First-principles data

[r2SCAN meta-GGA] MnUN₂ (Pmmn): conventional cell volume = 112.8 Å³, number of formula units Z = 2, volume per atom = 14.10 Å³
[PET-OMAD-S (machine-learned potential)] Tl₃AsSe₃ (R3m): conventional cell volume (hexagonal axes, Z = 3) = 583.6 Å³
[DFT (PBE)] TaNbC₂ (P4/mmm): conventional cell volume = 44.97 Å³, number of formula units Z = 1
[DFT-LDA] ScInN₂ (R3m): conventional cell volume (hexagonal axes, 12 atoms) = 174.9 Å³
[r2SCAN+rVV10] zircon ScVO₄: conventional cell volume = 279.1 Å³, number of atoms in the cell = 24, volume per atom = 11.63 Å³
[r2SCAN meta-GGA] Ni₁₂Al₃Si (P4/mmm): conventional cell volume = 173.1 Å³, number of formula units Z = 1, volume per atom = 10.82 Å³
[DFT (PBE)] NaGa3Al (P6/mmm): conventional cell volume (10 atoms) = 202.9 Å³, volume per atom = 20.29 Å³
[DFT-LDA] AuCu3-type ScGa₃: conventional cell volume = 64.34 Å³, number of atoms in the cell = 4